DFT results

orthorhombic Pd₂BiSb (space group #57) / r2SCAN / plasma frequency 5.50 eV / √⟨v_F²⟩ 7.53 ×10⁵ m/s / ρ_0 × λ 12.9 ×10⁻¹⁶ Ω m² / minimum unscreened plasma frequency 5.34 eV / largest intraband plasma frequency 5.66 eV / resistivity–mean free path product along the best axis 12.4 ×10⁻¹⁶ Ω m²
Sc7Zr (space group Pmm2) / r2SCAN / plasma frequency 2.22 eV / √⟨v_F²⟩ 2.35 ×10⁵ m/s / ρ_0 × λ 25.7 ×10⁻¹⁶ Ω m² / minimum unscreened plasma frequency 1.97 eV / largest intraband plasma frequency 2.38 eV / resistivity–mean free path product along the best axis 22.2 ×10⁻¹⁶ Ω m²